Calculated properties

W0.641Mo0.359S2 (space group R3m), random solid solution
functional: HSE06
theoretical band gap with spin-orbit coupling: 1.51 eV
least direct gap at the points calculated: 2.22 eV
theoretical gap bowing: 0.11 eV

Mg24OsMo7N32 (space group Cm)
functional: r2SCANh
theoretical band gap with spin-orbit coupling: 1.95 eV
density: 3.86 g/cm³
energy above competing phases: 10 meV/atom

monoclinic gallium bismuthide (GaBi) (space group C2/m)
functional: HSE06
theoretical band gap with spin-orbit coupling: 0.00 eV

rhombohedral Au6Ga3Sr2 (space group R-3c)
functional: r2SCAN
theoretical band gap with spin-orbit coupling: 0.00 eV

hexagonal cadmium sulphide (CdS) (space group P63mc)
functional: r2SCAN+rVV10
theoretical band gap with spin-orbit coupling: 1.57 eV
lab value: CdS (phase not stated): band gap 2.42 eV (direct, bulk)

Ta2NiZn3 (space group P63/mmc)
functional: r2SCAN
theoretical band gap with spin-orbit coupling: 0.00 eV

Rb3CaPu2S6 (space group C2/m)
functional: r2SCAN+rVV10
theoretical band gap with spin-orbit coupling: 0.00 eV

monoclinic ClCu3O8Pb3Sr3 (space group Pm)
functional: r2SCAN+U+rVV10
theoretical band gap with spin-orbit coupling: 0.00 eV